sulfur (space group P3$_1$21) / PBE+D3(BJ)+SOC / volume of the unit cell: 67.76 Å³ / number of atoms in the cell: 3